Simulation summary

* MgCu$_2$SnSe$_4$ in P$\bar{4}$2m: MACE-MPA-0 (machine-learned potential) volume of the conventional unit cell (Z = 1) 197.4 Å³